With DFT (r2SCAN), we obtain for Ca₂PF (P2/m) a conventional cell volume (Z = 2) of 198.6 Å³.
With DFT (r2SCAN), we obtain for CsTlO2 (Pbca) a conventional cell volume of 1427 Å³ and a number of atoms in the cell of 64.
Calculations on CuGaCl₄ (copper gallium chloride) (I4̄) with DFT-LDA (remark: doubtful: it relaxed to a cell whose proportions differ from the given one's by over 8%) yield a conventional cell volume (Z = 2) of 262.9 Å³ and a volume per atom of 21.91 Å³.
With PET-OMat-S (machine-learned potential), we obtain for CdCu₂GeS₂Se₂ (Fmm2) a conventional cell volume of 704.1 Å³ and a number of formula units Z of 4.